Computed values

[r2SCAN+rVV10] film of P6₃/mmc TiSe (101̄0) on P3₁21 Te (101̄0): shortest distance across = 2.82 Å, interface dipole = -0.65 eV
[r2SCAN+rVV10] film of P6₃/mmc NbSe₂ (0001) on R3̄m CuInO₂ (011̄2): shortest distance across = 2.85 Å, interface dipole = 0.95 eV
[r2SCAN+rVV10] film of F4̄3m AlP (100) on P4̄m2 Ga₂AsP (001) [zincblende (100)], coincidence cell 4: shortest distance across = 2.37 Å
[r2SCAN+rVV10] film of Pm3̄m YPd₃ (100) on P6₃/mmc YSF (101̄0): shortest distance across = 2.36 Å, interface dipole = 0.17 eV
[r2SCAN+rVV10] film of P6₃/mmc Zn (0001) on P2₁/m ZrSe₃ (001): shortest distance across = 2.69 Å, interface dipole = -0.82 eV
[r2SCAN+rVV10] film of Im3̄m Nb (111) on R3m KNO₃ (112̄0): shortest distance across = 1.83 Å, interface dipole = 0.0157 eV
[r2SCAN+rVV10] film of P6₃/mmc Tc (0001) on F4̄3m LiZnP (110): shortest distance across = 2.41 Å, interface dipole = 1.65 eV
[r2SCAN+rVV10] film of Pm3̄m BaMoO₃ (100) on Fd3̄m ZnGa₂O₄ (100): shortest distance across = 1.77 Å, interface dipole = -2.32 eV
[r2SCAN+rVV10] film of Fm3̄m Cu (111) on Fm3̄m MnO (100): shortest distance across = 2.33 Å, interface dipole = 1.45 eV
[r2SCAN+rVV10] film of P6₃/mmc Nb₂GaC (0001) on Pnma LaRhO₃ (110): shortest distance across = 2.10 Å, interface dipole = 0.622 eV
[r2SCAN+rVV10] Pm-3m SmRh(110) on C2/m GaTe(20-1): shortest distance across = 2.59 Å, interface dipole = -0.91 eV
[r2SCAN+rVV10] P42/mnm IrO2(110) on Fm-3m Cs2ZrCl6(100): shortest distance across = 2.39 Å, interface dipole = 2.97 eV
[r2SCAN+rVV10] film of Imm2 Cu₂SnTe₃ (010) on R3̄m CaCN₂ (011̄2): shortest distance across = 2.05 Å, interface dipole = 0.466 eV
[r2SCAN+rVV10] film of I4/mmm TiAl₃ (001) on P4₂/mnm MnO₂ (100): shortest distance across = 1.78 Å
[r2SCAN+rVV10] P-3m1 Ag2F(10-10) on F-43m GaP(110): shortest distance across = 1.87 Å, interface dipole = -0.20 eV
[r2SCAN+rVV10] film of P6₃/mmc Ti₂AlC (0001) on Pnma MoO₃ (100): shortest distance across = 1.95 Å, interface dipole = -1.69 eV